DFT results

Formula; Symmetry; Theory; Remark; Result
Br5In2K3; #139; DFT-PBEsol; -; "cell volume V 692.9 Å³; number of formula units Z 2"
CuTh2; #140; DFT (r2SCAN); -; cell volume (12 atoms) 305.6 Å³
AsGa; #63; DFT-PBEsol; -; volume of the unit cell (Z = 12) 460.8 Å³
AgMgSe4Zn2; #1; SevenNet-l3i5 (machine-learned potential); -; "volume of the conventional unit cell (Z = 2) 403.1 Å³; volume per atom 25.19 Å³"
BaCuGaPd; #160; DFT (r2SCAN); -; unit cell volume (hexagonal axes, Z = 3) 280.4 Å³
1T-NiTe2; #164; DFT-PBE; -; conventional cell volume (3 atoms) 69.96 Å³
Ag4CaMg2; #139; vdW-DF2; -; "unit-cell volume 311.5 Å³; number of atoms in the cell 14; volume per atom 22.25 Å³"
GeN3P; #9; DFT (r2SCAN); -; cell volume (20 atoms) 239.8 Å³
AlCa2O6Ru; #225; DFT (LDA); "not the ground state; doubtful"; cell volume (40 atoms) 416.3 Å³
Al3Co2; #164; DFT-PBEsol; -; conventional cell volume (5 atoms) 66.55 Å³
GdPt; #62; DFT (r2SCAN); -; "cell volume V (8 atoms) 180.8 Å³; volume per atom 22.60 Å³"
Fe; Fm-3m; DFT-PBE; doubtful; unit cell volume (4 atoms) 41.25 Å³
Cr2InSe4; #227; DFT (r2SCAN); -; unit cell volume (Z = 8) 1304 Å³
EuGe3Pt; #107; MACE-MPA-0 (machine-learned potential); -; cell volume (10 atoms) 207.1 Å³
BeCSnTe; #24; DFT-PBEsol; -; unit-cell volume (16 atoms) 303.7 Å³
Ni2Mo3O8; P63mc; DFT (LDA); -; "unit cell volume (26 atoms) 265.5 Å³; volume per atom 10.21 Å³"
LiCaMgGa; F-43m; DFT-PBEsol; -; "cell volume (16 atoms) 324.2 Å³; volume per atom 20.26 Å³"
Al3BN2P2; #156; DFT-PBEsol; -; "volume of the unit cell 104.5 Å³; number of atoms in the cell 8; volume per atom 13.06 Å³"
Ba2V4Te3O18; C2/c; RPBE; it relaxed far from the starting structure; conventional cell volume (108 atoms) 1955 Å³
AgTe4TlZn2; #121; r²SCAN+rVV10; -; unit-cell volume (Z = 2) 498.7 Å³
CoFe4MnNi2; #123; MACE-MPA-0 (machine-learned potential); -; "unit-cell volume (8 atoms) 92.13 Å³; volume per atom 11.52 Å³"
InAl3As2P2; Pmm2; vdW-DF3-opt2; -; unit cell volume (8 atoms) 184.9 Å³
ZrSi5C2Ge4; Pm; optB88-vdW; -; volume of the conventional unit cell (Z = 1) 210.7 Å³
AlGa2InO6; #164; DFT-PBE; -; volume of the unit cell (10 atoms) 110.6 Å³
BaBi2Li4; #166; PET-OMat-S+D3(BJ) (machine-learned potential); -; unit cell volume (hexagonal axes, Z = 3) 517.7 Å³
C2F2Gd4Se; #166; DFT (r2SCAN); -; "unit cell volume (hexagonal axes) 482.8 Å³; number of atoms in the cell 27"
Hg6STe5; C222; DFT-PBEsol; -; cell volume (24 atoms) 787.3 Å³
BaSnSb2S6; P21/m; DFT (r2SCAN); -; "volume of the conventional unit cell 490.8 Å³; number of atoms in the cell 20"
In3LiMn4Sn4; #107; MACE-MPA-0 (machine-learned potential); -; "unit cell volume 507.6 Å³; number of atoms in the cell 24; volume per atom 21.15 Å³"
MnRuSbTi; #216; DFT (r2SCAN); -; "unit cell volume (Z = 4) 231.8 Å³; volume per atom 14.49 Å³"
CuNbPt2; #123; DFT (r2SCAN); -; "volume of the unit cell 59.32 Å³; number of atoms in the cell 4"
Cd4Se5Zn; #82; hybrid DFT (HSE06); -; "unit-cell volume 554.3 Å³; number of formula units Z 2"